| Formula | Symmetry | Functional | Remark | Result |
|---|---|---|---|---|
| Cu₃S₂Cl₂ | P2/m | r2SCAN meta-GGA | - | ρλ along the worst axis 126 ×10⁻¹⁶ Ω m² |
| Cu₃Zn₃(AsO₄)₄ | P2₁/c | HSE06 hybrid DFT | - | largest sphere-integrated Cu moment magnitude 0.77 Bohr magnetons |
| KHf₂Se₄ | Cmcm | r2SCAN+rVV10 | - | ρ 5.89 g/cm³; signed distance to the hull of all other phases (positive above) 85 meV atom⁻¹; cohesive energy per atom 5.08 eV atom⁻¹; electronic density of states at the Fermi level N(EF) 0.19 per eV per atom |
| CsAlSbH | R3m | r2SCAN+rVV10 | - | energy above the convex hull 0.0 meV atom⁻¹; cohesive energy per atom 2.88 eV atom⁻¹; ρ 4.06 g/cm³; formation enthalpy with spin-orbit coupling -0.467 eV atom⁻¹ |
| ZrSe₂I₂ | C2/m | rVV10 | without LO-TO splitting | highest Γ-point phonon frequency 292 1/cm |
| K₂TlPuCl₆ | P2₁/c | r2SCAN+U | - | number of electrons in occupied 3p states per K atom 6.0; occupied K 3p band centre relative to the VBM -12.96 eV; number of electrons in occupied 6s states per Tl atom 1.9; occupied Tl 6s band centre relative to the VBM -3.89 eV; number of electrons in occupied 6p states per Tl atom 0.7; number of electrons in occupied 6d states per Pu atom 1.8 |
| Na₃BeAlSi₂O₈ | P2₁2₁2 | r2SCAN meta-GGA | - | vibrational free energy F_vib at T = 50 K 87 meV atom⁻¹; vibrational free energy F_vib at T = 100 K 85 meV atom⁻¹; vibrational free energy F_vib at T = 200 K 78 meV atom⁻¹; vibrational free energy F_vib at T = 298 K 65 meV atom⁻¹; vibrational free energy F_vib at T = 600 K -8 meV atom⁻¹; vibrational free energy F_vib at T = 1000 K -157 meV atom⁻¹ |
| Sr₂GaTaO₆ | C2/m | r2SCAN meta-GGA | - | principal EFG component Vzz at the Sr site -1.45 ×10²¹ V/m²; electric field gradient asymmetry η at the strontium nucleus 0.47; Sr NQCC (absolute value) 10.7 MHz; highest NQR transition frequency for Sr 1.75 MHz; principal EFG component Vzz at the Ga site 0.21 ×10²¹ V/m²; electric field gradient asymmetry η at the gallium nucleus 0.39 |
| melt-quenched amorphous Ta₀.₅₉Al₀.₂₅Ba₀.₁₆O₂.₀₁ | - | r2SCAN with HSE06's shift | a learned potential made the glass | calculated Tauc gap 4.891 eV; refractive index at 633 nm 1.938 |
| Cs₂SeS | P2₁/c | r2SCAN+rVV10 | - | mean Bader effective charge QB of Cs 0.78 e; mean Bader effective charge QB of Se -0.60 e; mean Bader effective charge QB of S -0.95 e |
| CaV₂O₄ | R3m | r2SCAN+U | - | ΔHf -2.67 eV atom⁻¹ |
| Sr₃Ag₄In₂ | C2/m | r2SCAN meta-GGA | - | mean Bader effective charge QB of Sr 1.37 e; mean Bader effective charge QB of Ag -0.84 e; mean Bader effective charge QB of In -0.37 e |
| KPrPdO3 | C2/m | r2SCAN meta-GGA | - | ΔHf -2.12 eV atom⁻¹ |
| LaNiZn | P6̄2m | r2SCAN meta-GGA | - | La 5d projected DOS at the Fermi level (states/eV per La atom) 0.91; La 4f projected DOS at the Fermi level (states/eV per La atom) 0.13; Ni 3d projected DOS at the Fermi level (states/eV per Ni atom) 0.39; Zn 3d projected DOS at the Fermi level (states/eV per Zn atom) 0.009 |
| CoGa₂Al | Cmcm | r2SCAN meta-GGA | - | free-carrier plasma energy without interband screening 3.57 eV; smallest eigenvalue of the unscreened plasma frequency tensor 3.48 eV; ħω of the lowest plasmon 16.45 eV; total solar absorptance of an opaque surface 45 %; luminous transmittance T_lum for a 10 nm thin film 15 %; spectral extent of optical hyperbolicity 0.00 eV |
| Ti₄N | Pm3̄m | r2SCAN meta-GGA | - | reflectance dip wavelength 520 nm; reflectivity at the dip wavelength 45 % |